Computed values

Ba2ZnH6 (space group P-3m1, #164) | SevenNet-0 (machine-learned potential) | Hill shear modulus 17.77 GPa | VRH Young's modulus 46.23 GPa | C11 87.57 GPa | C12 33.89 GPa | C13 21.48 GPa | C33 44.28 GPa
Pt2Ag2Zn (space group I4/mmm, #139) | PET-OMat-S (machine-learned potential) | Hill shear modulus 46.62 GPa | VRH Young's modulus 125.9 GPa | C11 223.1 GPa | C12 81.21 GPa | C13 120.5 GPa | C33 169.2 GPa
CoGe2I6 (space group C2/m) | rVV10 | Hill shear modulus 9.61 GPa | VRH Young's modulus 24.86 GPa | maximum local spin moment 2.383 μB | polycrystalline Poisson's ratio ν (Hill average) 0.294
Ba2TiSTe2Se (space group Immm) | PET-MAD-S 1.6 (machine-learned potential) | Hill shear modulus 20.66 GPa | VRH Young's modulus 53.76 GPa | polycrystalline Poisson's ratio ν (Hill average) 0.301 | longitudinal sound speed in the polycrystalline material 3.691 km/s | polycrystalline shear wave velocity 1.968 km/s | θD^el 209.2 K
HfZrTi2N4 (space group R3m, #160) | PET-OMat-S (machine-learned potential) | Hill shear modulus 146.1 GPa | VRH Young's modulus 367.6 GPa | C11 437.4 GPa | C12 148.4 GPa | C13 173.0 GPa | C33 414.4 GPa
GaAl7P7As (space group Cm, #8) | DFT (PBEsol) | Hill shear modulus 45.62 GPa | VRH Young's modulus 116.0 GPa | polycrystalline Poisson's ratio ν (Hill average) 0.272 | estimated Vickers hardness (empirical correlation) 6.888 GPa
TiSi2S6 (space group P-31m, #162) | MACE-MPA-0 (machine-learned potential) | Hill shear modulus 38.79 GPa | VRH Young's modulus 101.2 GPa | C11 140.2 GPa | C12 66.50 GPa | C13 58.56 GPa | C33 131.1 GPa
ScRhAu2 (space group I4/mmm, #139) | PET-OMat-S (machine-learned potential) | Hill shear modulus 61.12 GPa | VRH Young's modulus 161.6 GPa | C11 208.9 GPa | C12 133.0 GPa | C13 119.2 GPa | C33 199.3 GPa
BaSr2Pb3Se4S2 (space group C2, #5) | PET-MAD-S 1.6 (machine-learned potential) | Hill shear modulus 27.69 GPa | VRH Young's modulus 69.21 GPa | max. Γ phonon freq. (computed cell) 208.0 1/cm | mixing energy relative to BaSr2Pb3S6 and BaSr2Pb3Se6 in the C2/m structure 6.031 meV atom⁻¹ | polycrystalline Poisson's ratio ν (Hill average) 0.250 | longitudinal sound speed in the polycrystalline material 3.712 km/s
MnS (space group P4_2/mnm, #136), constrained to the CdS lattice | PET-OMat-S (machine-learned potential) | Hill shear modulus 16.19 GPa | VRH Young's modulus 41.82 GPa | C11 52.10 GPa | C12 20.23 GPa | C13 23.23 GPa | C33 66.21 GPa
LiMg2AlO4 (space group I-42m, #121) | DFT (PBEsol) | Hill shear modulus 47.44 GPa | VRH Young's modulus 124.2 GPa | C11 141.5 GPa | C12 82.53 GPa | C13 97.79 GPa
AgTeS2 (space group Pmn2_1, #31) | DFT (PBEsol) | Hill shear modulus 15.39 GPa | VRH Young's modulus 40.15 GPa | polycrystalline Poisson's ratio ν (Hill average) 0.304 | longitudinal sound speed in the polycrystalline material 3.185 km/s | polycrystalline shear wave velocity 1.690 km/s | θD^el 197.5 K
In3Al2GaSb6 (space group P31m) | PET-MAD-S 1.6 (machine-learned potential) | Hill shear modulus 23.27 GPa | VRH Young's modulus 59.70 GPa | max. Γ phonon freq. (computed cell) 302.3 1/cm | mixing energy relative to InGaSb2 and InAlSb2 in the P3m1 structure 2.072 meV atom⁻¹ | polycrystalline Poisson's ratio ν (Hill average) 0.283 | estimated Vickers hardness (empirical correlation) 3.513 GPa
Nb3Si2 (space group P4/mbm, #127) | PET-OMat-S (machine-learned potential) | Hill shear modulus 93.50 GPa | VRH Young's modulus 240.5 GPa | C11 298.4 GPa | C12 161.7 GPa | C13 120.3 GPa | C33 290.2 GPa
Fr2CuAgTiS4 (space group C222, #21) | PET-MAD-S 1.6+D3(BJ) (machine-learned potential) | Hill shear modulus 18.51 GPa | VRH Young's modulus 46.15 GPa | polycrystalline Poisson's ratio ν (Hill average) 0.247 | longitudinal sound speed in the polycrystalline material 3.190 km/s | polycrystalline shear wave velocity 1.850 km/s | θD^el 203.6 K
MgHg6Te7 (space group R3m, #160) | DFT (PBEsol) | Hill shear modulus 13.50 GPa | VRH Young's modulus 36.48 GPa | C11 64.01 GPa | C12 32.59 GPa | C13 27.40 GPa | C33 66.01 GPa
GaTaO4 (space group F-43m, #216) | WC | Hill shear modulus 17.00 GPa | VRH Young's modulus 48.02 GPa | C11 105.3 GPa | C12 84.02 GPa | C44 23.24 GPa
Ba2SrO3 (space group P-3m1, #164) | PET-MAD-S 1.6+D3(BJ) (machine-learned potential) | Hill shear modulus 46.10 GPa | VRH Young's modulus 115.9 GPa | C11 138.3 GPa | C12 47.36 GPa | C13 52.36 GPa | C33 135.3 GPa
LuAlSi2 (space group P-3m1) | MACE-MPA-0 (machine-learned potential) | Hill shear modulus 37.72 GPa | VRH Young's modulus 99.29 GPa | C11 125.6 GPa | C12 66.23 GPa | C13 71.13 GPa | C33 144.5 GPa
UCuGa (space group P-62m) | r2SCAN meta-GGA (remark: doubtful) | Hill shear modulus 37.80 GPa | VRH Young's modulus 99.24 GPa | C11 120.1 GPa | C12 51.59 GPa | C13 77.00 GPa | C33 172.3 GPa
Ti3WRu4 (space group Pmmm, #47) | PET-MAD-S 1.6 (machine-learned potential) | Hill shear modulus 83.90 GPa | VRH Young's modulus 217.1 GPa | polycrystalline Poisson's ratio ν (Hill average) 0.294 | longitudinal sound speed in the polycrystalline material 5.278 km/s | polycrystalline shear wave velocity 2.851 km/s | θD^el 386.6 K
BaAg2ZnGe (space group Imm2) | PET-OMat-S (machine-learned potential) (remark: doubtful: it relaxed to a cell whose proportions differ from the given one's by over 8%) | Hill shear modulus 14.64 GPa | VRH Young's modulus 40.00 GPa | max. Γ phonon freq. (computed cell) 161.0 1/cm | polycrystalline Poisson's ratio ν (Hill average) 0.366 | longitudinal sound speed in the polycrystalline material 3.195 km/s | polycrystalline shear wave velocity 1.469 km/s
Rb2InLaS4 (space group P2/m, #10) | SevenNet-l3i5 (machine-learned potential) | Hill shear modulus 18.63 GPa | VRH Young's modulus 48.01 GPa | polycrystalline Poisson's ratio ν (Hill average) 0.288 | longitudinal sound speed in the polycrystalline material 3.963 km/s | polycrystalline shear wave velocity 2.161 km/s | θD^el 234.2 K
Ag2In2SnSb (space group R3m, #160) | MACE-MPA-0 (machine-learned potential) | Hill shear modulus 8.94 GPa | VRH Young's modulus 25.23 GPa | C11 54.06 GPa | C12 38.38 GPa | C13 45.11 GPa | C33 61.88 GPa